Simulation summary

Compound & Symmetry & System & Method & Remark & Result \\
\hline
orthorhombic KNa$_{2}$BO$_{3}$ & #59 & Pm-for-Na substitution, growth conditions giving the lowest defect formation energy & r2SCAN with HSE06 band edges & further charges may be stable & defect formation energy with E$_{F}$ halfway between the VBM and CBM 0.80 eV \\
monoclinic ZrVAs & #11 & - & DFT-r2SCAN & - & Zr 4d orbital occupancy per atom 3.3; Zr 4d-band center vs. E$_{F}$ (occupied states) -2.56 eV; V 3d orbital occupancy per atom 4.0; V 3d-band center vs. E$_{F}$ (occupied states) -1.80 eV; As 4s orbital occupancy per atom 1.5; As 4s-band center vs. E$_{F}$ (occupied states) -12.39 eV \\